r²SCANh run on trigonal ordered Mg₀.₂Zn₀.₈O (space group P3m1, trigonal) (remark: without LO-TO splitting) finished: top optical phonon = 660 cm⁻¹
r2SCAN meta-GGA run on monoclinic SrPd(SeO₃)₂ (space group C2/c, monoclinic), at 300 K finished: frequency below which heat is carried in 100 nm grains (50%) = 54 cm-1, frequency below which heat is carried in 100 nm grains (90%) = 234 cm-1
HSE06+SOC run on interface of AlₓGa₁₋ₓN (x = 0.1875) with AlₓGa₁₋ₓN (x = 0.5625) on a (10−10) Al₀.₁₈₇₅Ga₀.₈₁₂₅N substrate (remark: this method failed a lab check: barrier for holes) finished: hole barrier from the first layer into the second = 0.241 eV
r2SCAN meta-GGA run on monoclinic La₃ZnSn₃ (space group C2/m, monoclinic) finished: net moment = 0.07 μB per atom
r²SCAN+SOC run on cubic perovskite cesium calcium tribromide finished: r2SCAN gap with the coupling = 5.19 eV
r²SCAN+rVV10 run on monoclinic Ba₃SeS₂ (space group C2/c, monoclinic) finished: nearest neighbours (Ba–S) = 3.17 Å, nearest neighbours (Ba–Se) = 3.25 Å
r2SCAN meta-GGA run on tetragonal La₂Ni₂Pd (space group P4/mbm, tetragonal) finished: electrons per atom (filled shells, La 5d) = 2.3, band centre from the Fermi level (filled shells, La 5d) = -2.35 eV, electrons per atom (filled shells, La 4f) = 0.2, band centre from the Fermi level (filled shells, La 4f) = -1.79 eV, electrons per atom (filled shells, Ni 3d) = 8.9, band centre from the Fermi level (filled shells, Ni 3d) = -1.81 eV
HSE06 hybrid DFT run on HfTeSe (space group C2/m) finished: computed least direct gap = 0.57 eV, computed band gap with spin-orbit coupling = 0.14 eV, computed least direct gap with spin-orbit coupling = 0.39 eV